The point defect Se_i in CdZnSe2 [R3m, No. 160] was studied in HSE06, where its trap level Et − Ev (0/+) equals 0.21 eV and its trap depth Ec − Et (0/+) equals 1.51 eV.
Within DD-RSH-CAM, the point defect O_P in HgP2 [P43212, No. 96] (8b position, fractional coordinates 0.02, 0.02, 0.63) is found to have a trap level Et − Ev (−/+) of 1.05 eV and a trap depth Ec − Et (−/+) of 0.72 eV.
The point defect Mg_Lu in Lu2Ge2O7 [P-1, No. 2] (2i Wyckoff site with reduced coordinates (0.23, 0.45, 0.24)) was studied in DD-RSH-CAM (remark: further charges may be stable), where its trap level Et − Ev (−/0) equals 2.27 eV and its trap depth Ec − Et (−/0) equals 4.64 eV.
The point defect Va_Si in PtSi3P2 [P1, No. 1] (site at 0.2 0.74 0.84, multiplicity 1, Wyckoff letter a) was studied in r2SCAN with HSE06 band edges (remark: further charges may be stable), where its trap level Et − Ev (0/2+) equals 0.06 eV, its trap depth Ec − Et (0/2+) equals 0.96 eV, its trap level Et − Ev (−/0) equals 0.45 eV, its trap depth Ec − Et (−/0) equals 0.57 eV, its trap level Et − Ev (2−/−) equals 0.86 eV and its trap depth Ec − Et (2−/−) equals 0.16 eV.